| Compound | Symmetry | Theory | Result |
|---|---|---|---|
| MgRu2Ir3 | No. 187 | r²SCAN | shear elastic modulus 142 GPa; modulus of elasticity 364 GPa |
| MgZr2Ag | P4mm | r²SCAN | shear elastic modulus 37 GPa; modulus of elasticity 97 GPa |
| SrRuPdSn2 | No. 129 | r²SCAN | shear elastic modulus 29.1 GPa; modulus of elasticity 78.5 GPa; Poisson ratio (ν) 0.35; theoretical density 7.73 g cm⁻³; B 86.9 GPa; A^U 0.28 |
| Y2CoSn2 | No. 12 | r²SCAN | shear elastic modulus 45.6 GPa; modulus of elasticity 114 GPa; Poisson ratio (ν) 0.25; theoretical density 6.71 g cm⁻³; B 76.4 GPa; A^U 0.30 |
| Co2PdPtGe2 | P4mm | r²SCAN | shear elastic modulus 36 GPa; modulus of elasticity 100 GPa |
| CuSbTe | No. 12 | r2SCAN+rVV10 | shear elastic modulus 13.0 GPa; modulus of elasticity 33.5 GPa; Poisson ratio (ν) 0.29; theoretical density 6.21 g cm⁻³; B 22.6 GPa; A^U 2.0 |
| Mn3CuAl4 | Pmmm | r²SCAN | shear elastic modulus 74.4 GPa; modulus of elasticity 179 GPa; Poisson ratio (ν) 0.20; theoretical density 5.17 g cm⁻³; B 98.1 GPa; A^U 1.5 |
| Sn3Se3S | No. 11 | r2SCAN+rVV10 | shear elastic modulus 18.6 GPa; modulus of elasticity 47.2 GPa; Poisson ratio (ν) 0.27; theoretical density 5.66 g cm⁻³; B 30.0 GPa; A^U 1.1 |